Computed values

crystal, symmetry, case, method, remark, surface electron affinity [eV]
ordered Ga0.75Al0.25As, P3m1, "(11-20)-oriented surface, t_film = 8.0 Å", DFT (PBEsol), -, 3.92
monoclinic praseodymium aluminum borate, -, "(11-1)-oriented surface, O-terminated, with 2 O beneath, from the bulk band edges", r2SCAN meta-GGA, 4f levels left out, 1.77
Y6ZrO12, R-3, "(21-31)-oriented surface, terminated by 3 O, with O beneath, from the bulk band edges", HSE06 hybrid DFT, -, 4.66
BaSrSeS, R3m, "(10-11)-oriented surface, terminated by a half layer of Se, with Sr beneath, from the bulk band edges", r2SCAN+rVV10, -, 3.12
ferric vanadate-II, -, "(001)-oriented surface, terminated by a half layer of Fe, with O beneath, from the bulk band edges", r2SCAN+U, -, 5.04
orthorhombic lanthanum scandate, -, "(010)-oriented surface, terminated by a half layer of LaO, with O beneath, from the bulk band edges", HSE06 hybrid DFT, -, -0.63
Cs2CuBrCl6, I4/mmm, "(100)-oriented surface, t_film = 7.5 Å", DFT-LDA, -, 6.09
alpha-uranium(VI) oxide, P-3m1, "(10-10)-oriented surface, t_film = 19.5 Å", N12-SX, "doubtful: the step to a band edge, which was taken from another method's bands, may not hold here", 4.74